Calculated properties

Q: What does r2SCAN+rVV10 give for a film of cubic Yb(110) on cubic SiGe(110)?
A: The shortest distance across is 2.86 Å and the interface dipole is -1.81 eV.

Q: What does r2SCAN+rVV10 give for a film of monoclinic Pd5B2(100) on tetragonal SnO2(100), coincidence cell 2?
A: The shortest distance across is 1.31 Å and the interface dipole is -1.36 eV.

Q: What does r2SCAN+rVV10 give for a film of hexagonal NbN(10-11) on hexagonal CdS(10-10)?
A: The shortest distance across is 2.41 Å and the interface dipole is -0.69 eV.

Q: What does r2SCAN+rVV10 give for a film of tetragonal NbAs(001) on cubic ZrIr3(100)?
A: The shortest distance across is 2.39 Å.

Q: What does r2SCAN+rVV10 give for a film of hexagonal Mg(0001) on cubic Ge(111)?
A: The shortest distance across is 2.69 Å and the interface dipole is -0.829 eV.

Task: estimate the r2SCAN+rVV10 result for a film of L12 NbRh3(100) on cubic PbTiO3(100).
Answer: shortest distance across 2.07 Å and interface dipole 0.99 eV

Q: What does r2SCAN+rVV10 give for I4/mcm Hf2Si(001) on P21/m TiS3(10-1)?
A: The shortest distance across is 2.42 Å and the interface dipole is -0.574 eV.

Q: What does r2SCAN+rVV10 give for a film of TaN(10-11) (P-62m) on tetragonal BaSrTi2O6(100) [perovskite (110)]?
A: The shortest distance across is 1.93 Å and the interface dipole is 0.25 eV.

Task: estimate the r2SCAN+rVV10 result for a film of rhombohedral KLaTe2(11-20) on cubic Si(111), coincidence cell 3.
Answer: shortest distance across 2.59 Å

Task: estimate the r2SCAN+rVV10 result for Im-3m Ta(110) on F-43m CdS(110).
Answer: shortest distance across 2.51 Å and interface dipole 0.46 eV

Task: estimate the r2SCAN+rVV10 result for P63/mmc Ru(0001) on Cmcm InPO4(010).
Answer: shortest distance across 2.04 Å and interface dipole -1.48 eV

Task: estimate the r2SCAN+rVV10 result for a film of cubic SrMg(111) on trigonal La2O3(0001).
Answer: shortest distance across 2.03 Å and interface dipole 0.99 eV